Simulation summary

Na3O4F (I4/mmm) was studied in PBEsol, where its cell volume V (16 atoms) equals 192.5 Å³. Within r2SCAN, Ag2SbOF5 (Imm2) is found to have a cell volume V (18 atoms) of 338.2 Å³ and a volume per atom of 18.79 Å³. Within r2SCAN+rVV10, Mn3Se4 (Fd-3m) is found to have a cell volume V (Z = 8) of 1224 Å³. Zn3(BO3)F3 (P6_3/m) was studied in r2SCAN, where its cell volume V (Z = 2) equals 215.8 Å³ and its volume per atom equals 10.79 Å³. Within SevenNet-0 (machine-learned potential), BaSrZrTiO6 (Pmmm) is found to have a cell volume V of 138.9 Å³ and a number of formula units Z of 1. LiMgAuSe2 (Pccm) was studied in PBEsol, where its cell volume V equals 216.4 Å³, its number of formula units Z equals 2 and its volume per atom equals 21.64 Å³. Within PBEsol, InAl3P2Sb2 (Cmm2) is found to have a cell volume V of 410.5 Å³ and a number of atoms in the cell of 16. Within PBEsol, HfZrSe4 (I-4m2) is found to have a cell volume V (12 atoms) of 303.6 Å³. Ta3CrAl2C2 (P3m1) was studied in HISS, where its cell volume V (Z = 1) equals 106.1 Å³. DyPtBi (F-43m) was studied in PBE, where its cell volume V equals 311.6 Å³ and its number of formula units Z equals 4. ScRhSi2 (Pnma) was studied in r2SCAN, where its cell volume V (Z = 4) equals 241.8 Å³. FeB-type hafnium monosilicide was studied in r2SCAN, where its cell volume V (Z = 4) equals 135.1 Å³ and its volume per atom equals 16.88 Å³. Ta4InSe4S4 (F-43m) was studied in PET-MAD-S 1.6 (machine-learned potential), where its cell volume V equals 1162 Å³ and its number of formula units Z equals 4. fresnoite (Ba2TiSi2O8) was studied in r2SCAN, where its cell volume V equals 381.4 Å³ and its number of formula units Z equals 2. Within HSE06, WMoO6 (R3m) is found to have a cell volume V (hexagonal axes) of 335.7 Å³ and a number of formula units Z of 3. SrAg2Te2 (P-3m1) was studied in optB88-vdW, where its cell volume V equals 148.9 Å³ and its number of formula units Z equals 1. Within MACE-MPA-0 (machine-learned potential), vanadium(III) oxyfluoride (VOF) (P2_1/c) is found to have a cell volume V (Z = 4) of 127.9 Å³. K2TeBr4I2 (I4/m) was studied in HISS, where its cell volume V (Z = 2) equals 681.7 Å³ and its volume per atom equals 37.87 Å³. Within optB88-vdW, InAl2P2As (P3m1) is found to have a cell volume V (Z = 1) of 140.6 Å³. Ca3CSe (P3m1) was studied in r2SCAN, where its cell volume V (Z = 3) equals 433.2 Å³ and its volume per atom equals 28.88 Å³. As2Ir2O7 (Fd-3m) was studied in PBEsol, where its cell volume V equals 966.4 Å³, its number of formula units Z equals 8 and its volume per atom equals 10.98 Å³. Zr2Ti3Ge4 (P2_1/c) was studied in r2SCAN, where its cell volume V equals 307.1 Å³ and its number of atoms in the cell equals 18. Within r2SCAN+rVV10, Fe5S4 (I4/m) is found to have a cell volume V (18 atoms) of 268.8 Å³. Hf2CuGe2PS (P4/nmm) was studied in PBEsol, where its cell volume V (14 atoms) equals 221.8 Å³ and its volume per atom equals 15.84 Å³. TaW6Mo (P2/m) was studied in PBE, where its cell volume V equals 129.7 Å³ and its number of atoms in the cell equals 8. Within GAM, Hg5ZnS4Te2 (P3m1) is found to have a cell volume V (Z = 1) of 365.8 Å³ and a volume per atom of 30.48 Å³. Within r2SCAN, Zn4C4PN7 (P1) is found to have a cell volume V of 226.8 Å³ and a number of atoms in the cell of 16. Within r2SCAN+rVV10, Mg2Ga2Te5 (P-3m1) is found to have a cell volume V (9 atoms) of 266.9 Å³. PdZn5 (Amm2) was studied in r2SCAN, where its cell volume V (12 atoms) equals 168.9 Å³ and its volume per atom equals 14.08 Å³. Within LAK, CeN (Fm-3m) is found to have a cell volume V (8 atoms) of 132.9 Å³. Within PBEsol, CaIn4Sb2 (R-3m) is found to have a cell volume V (hexagonal axes) of 562.5 Å³ and a number of atoms in the cell of 21. 2H-LiNbS2 was studied in PET-MAD-S 1.6 (machine-learned potential), where its cell volume V equals 126.9 Å³ and its number of formula units Z equals 2.